Al6P5As (P-4m2)
functional: GFN1-xTB (tight binding)
unit cell volume: 257.6 Å³
number of atoms in the cell: 12

WTe16Se7O56 (Cm)
functional: HSE06+D3
cell volume V: 2413 Å³
number of atoms in the cell: 160
volume per atom: 15.08 Å³

Sr5MgO6 (C2/m)
functional: DFT (PBEsol)
unit cell volume (24 atoms): 374.9 Å³

LaCo2As2 (I4/mmm)
functional: DFT (PBE)
unit cell volume (10 atoms): 175.1 Å³

Pt5Zn2AlSi7 (R3m)
functional: DFT (r2SCAN)
unit cell volume (hexagonal axes): 726.7 Å³
number of formula units Z: 3

Ge (Cmcm)
functional: rVV10
unit cell volume (4 atoms): 84.15 Å³

HgNiF4 (P21/c)
functional: PBE+U
unit cell volume: 345.8 Å³
number of atoms in the cell: 24

Nb5S4 (I4/m)
functional: DFT (r2SCAN)
unit cell volume (18 atoms): 311.2 Å³